{"compound": "LiTaN₂", "space_group": "I-42d", "system": "on the lattice of LiVN2", "method": "PBEsol", "minimum optical phonon frequency ω_min at the Γ point (imaginary modes negative) [cm-1]": 181.4, "mean high-frequency relative permittivity": 6.774, "n∞ (orientational average)": 2.603, "birefringence (ne − no)": 0.165}
{"compound": "Ta₂W₂Ru", "space_group": "I4/mmm", "method": "HSE06", "formation enthalpy [eV atom⁻¹]": -0.30}